HSE06 + spin-orbit coupling predicts that electrons in Sr2P2Se6 in P21/c has a peak thermoelectric power factor per relaxation time at 300 K of 14 ×10¹⁰ W/(m K² s), a peak thermoelectric power factor per relaxation time at 600 K of 27 ×10¹⁰ W/(m K² s) and a peak thermoelectric power factor per relaxation time at 900 K of 32 ×10¹⁰ W/(m K² s).

HSE06 gives La2MgAl2O7 in P-42_1m a theoretical electronic band gap of 5.87 eV.

r2SCAN predicts that low clinoenstatite MgSiO3 (T = 600 K) has a size of cubic forces relative to harmonic forces in per cent for classical thermal motion of 19, a 100 × τ_4ph⁻¹/τ_total⁻¹ for heat-carrying modes of 12 and a percentage of lattice thermal conductivity from wave-like tunnelling of 24.

r2SCAN+rVV10 gives La4N2Se3 in Pnma a formation energy of -2.16 eV per atom.

PBEsol+SOC predicts that TaIr in Pnma has a density of states within about 0.2 eV of the Fermi energy of 0.466 states/eV per atom.

r2SCAN+rVV10 with HSE06 band edges predicts that the Li_i defect in Cs2LiScCl6 in R-3m (in the growth limit that most favours this defect) (remark: further charges may be stable) has a formation energy ΔEf with the Fermi level at the center of the bandgap of -0.93 eV.

r2SCAN with HSE06 band edges gives the Cl_O defect in CaSc2O4 in Fd-3m (in the growth limit that most favours this defect) (remark: further charges may be stable) a defect formation energy at the valence band maximum (q = +1) of -3.30 eV.

r2SCAN gives rhombohedral perovskite KNbO3 (uniaxial [11-20] strain of +1.5%) a strain-induced change in total energy of 0.793 meV atom⁻¹ and an axial stress under uniaxial loading (tensile positive) of 1.727 GPa.